DFT results

Crystal  Symmetry  Theory  Result
Tl2BiSbO8  Immm  GGA-PBEsol  unit cell volume (Z = 2) 332.0 Å³
GeNbV4  Cmmm, #65  GGA-PBEsol  unit cell volume (Z = 2) 167.6 Å³
HfGe2SiO8  P2  GGA-PBE  unit cell volume (Z = 1) 117.1 Å³
chromium(II) iodide (CrI2)  C2/m, #12  r²SCAN+rVV10  unit cell volume 195.1 Å³; number of formula units Z 2
α-germanium telluride  R3m, #160  rSCAN  unit cell volume (hexagonal axes, Z = 3) 167.3 Å³; volume per atom 27.89 Å³
GeMn2Rh  P4/mmm, #123  r²SCAN  unit cell volume (Z = 1) 56.28 Å³
niobium digermanide (NbGe2)  Pnma, #62  GGA-PBEsol  unit cell volume (Z = 4) 200.3 Å³
BrISr  P3m1, #156  LDA  unit cell volume 113.2 Å³; number of atoms in the cell 3
Mo4Pd4Ti3V  I4mm, #107  HSE  unit cell volume (24 atoms) 363.1 Å³
Al2SnSi3O11  P1  SevenNet-l3i5+D3(BJ) (machine-learned potential)  unit cell volume 231.7 Å³; number of atoms in the cell 17
Sr4Ni2Mn2O11  R-3m  r²SCAN  unit cell volume (hexagonal axes, 57 atoms) 728.5 Å³
Hf2Ga3  Fdd2  r²SCAN  unit cell volume (40 atoms) 694.8 Å³; volume per atom 17.37 Å³
InN3Ti4  P6_3/mmc, #194  r²SCAN  unit cell volume 189.0 Å³; number of formula units Z 2
C5Ir3Sr4  C2/m, #12  r²SCAN  unit cell volume (Z = 2) 458.9 Å³
Ba2Br6KTl  R3, #146  GGA-PBEsol  unit cell volume (hexagonal axes, 30 atoms) 1234 Å³; volume per atom 41.12 Å³
Al2SbY5  Cmcm, #63  r²SCAN  unit cell volume (Z = 4) 887.7 Å³; volume per atom 27.74 Å³